crystal & symmetry & case & expt. & functional & remark & result \\
\hline
orthorhombic CsSmZnTe3 & Cmcm & - & - & r²SCAN+rVV10 & - & rms displacement at 298 K (Cs, a) 0.144 Å; rms displacement at 298 K (Cs, b) 0.143 Å; rms displacement at 298 K (Cs, c) 0.194 Å; rms displacement at 298 K (Sm, a) 0.103 Å; rms displacement at 298 K (Sm, b) 0.139 Å; rms displacement at 298 K (Sm, c) 0.108 Å \\
cubic Pd(100)/cubic TiPtSn(100) & - & - & - & r²SCAN+rVV10 & this method failed a lab check: work of separation & work of separation 3.73 J/m² \\
orthorhombic Na3Lu(CO3)3 & Ama2 & - & - & r²SCAN shifted to the HSE06 gap & - & refractive index at long wavelengths 1.60; electronic permittivity 2.57; refractive index at 589 nm 1.62; birefringence at long wavelengths 0.064; birefringence at 589 nm 0.067; Abbe number 63 \\
LaNaOS & P4/nmm & - & - & HSE06 & - & theoretical band gap 4.25 eV \\
CaTaRh & P4/nmm & - & - & r²SCAN & - & mean Bader charge (Ca) 1.34 e; mean Bader charge (Ta) 0.95 e; mean Bader charge (Rh) -2.29 e \\
cubic MgCuAuAl & F-43m & - & - & r²SCAN & - & bulk modulus 113 GPa \\
beta-Si3N4 & P63/m & C-Si pair (CN–SiN) & - & HSE06 & the host may rearrange around C_N–Si_N(+4); C_N–Si_N(+4) may not be converged; shallow levels aren't counted & highest stable charge 4 e \\
La2GaAl5 & Amm2 & - & - & r²SCAN & - & nearest neighbours (Al–Al) 2.72 Å; nearest neighbours (Ga–Al) 2.74 Å; nearest neighbours (La–Ga) 3.21 Å; nearest neighbours (La–Al) 3.23 Å \\
hexagonal HfCl2 & P63/mmc & - & - & rev-vdW-DF2 & - & net moment 0.00 μB/atom \\
monoclinic BiMnCl6 & C2 & - & - & r²SCAN+U+rVV10 & - & hole mass (at 10° from [101]) 1.1 m_e; hole mass (along b) 2.4 m_e; hole mass (at 6° from [10−1]) 37 m_e \\
orthorhombic Sr2MgBiP & Cmc21 & free holes & - & HSE06 + SOC & - & highest power factor over relaxation time (with a coefficient of at least 100 microvolt per K, 300 K) 2.2 ×10¹⁰ W/(m K² s); highest power factor over relaxation time (with a coefficient of at least 100 microvolt per K, 600 K) 9.2 ×10¹⁰ W/(m K² s) \\
hexagonal MoS2(0001)/cubic CsPbF3(110) & - & - & - & r²SCAN+rVV10 & - & work of separation 0.269 J/m²; shortest distance across 3.07 Å; interface dipole 0.0447 eV \\
rhombohedral Ni3Sn2 & R-3m & - & - & r²SCAN & - & states at Fermi level with spin-orbit coupling 0.57 per eV per atom \\
orthorhombic SrY8 & Fmmm & - & - & r²SCAN & - & site moments (Sr) 0.18 μB \\
Cr3N2 & R-3c & - & - & r²SCAN & - & bulk modulus 182 GPa \\
VN & P42/mcm & no spin & VN (NaCl type, Fm-3m): band gap 0 eV (a metal, no gap) & r²SCAN & - & theoretical band gap 0.00 eV \\